Simulation summary

Li2AgZn in #123, under 6 GPa
functional: r2SCAN+rVV10
remark: doubtful
⟨v_F⟩: 9.480 10⁵ m/s

InSnSb in #156, at the lattice parameters of AuSnSb
functional: DFT-PBEsol
remark: doubtful
⟨v_F⟩: 9.607 10⁵ m/s

Ti3Sn in #221, +0.8% (001) biaxial strain
functional: r2SCAN+SOC
⟨v_F⟩: 1.834 10⁵ m/s
energy relative to the unstrained structure: 0.689 meV per atom
⟨σ_∥⟩ (tension positive): 0.649 GPa

CaLu2Ru in P4/mmm, on the lattice of CaY2Ru
functional: hybrid DFT (HSE06)
remark: doubtful
⟨v_F⟩: 5.039 10⁵ m/s

IrCo3 in #221, at the lattice parameters of IrPd3
functional: WC
⟨v_F⟩: 2.458 10⁵ m/s
DOS spin polarization near E_F: -63.49 %
maximum local spin moment: 2.027 μ_B

W2CrFe in #225, at the lattice parameters of Ta2CrFe
functional: v2-sregTM
remark: doubtful
⟨v_F⟩: 3.037 10⁵ m/s